{"formula": "ScSCl", "sg": "No. 59", "xc": "rev-vdW-DF2", "unit-cell volume (6 atoms) [Å³]": 137.6, "volume per atom [Å³]": 22.94}
{"formula": "NaCu3SSe", "sg": "P3m1", "xc": "GGA-PBEsol", "unit-cell volume (Z = 1) [Å³]": 125.8}
{"formula": "dinickel silicide", "sg": "No. 225", "xc": "GGA-PBEsol", "unit-cell volume (12 atoms) [Å³]": 145.1}
{"formula": "HgSiSe", "sg": "No. 156", "xc": "OFR2", "unit-cell volume [Å³]": 66.55, "number of formula units Z": 1}
{"formula": "TaNbCo4Mo2", "sg": "No. 115", "xc": "PET-OMat-S (machine-learned potential)", "unit-cell volume [Å³]": 109.4, "number of formula units Z": 1}
{"formula": "Ag3VS4", "sg": "No. 215", "xc": "r²SCAN", "unit-cell volume (Z = 1) [Å³]": 214.8}
{"formula": "In4NP2As", "sg": "No. 6", "xc": "TPSSh", "unit-cell volume [Å³]": 188.5, "number of formula units Z": 1}
{"formula": "TiCoAs", "sg": "No. 189", "xc": "r²SCAN", "unit-cell volume (Z = 3) [Å³]": 120.9}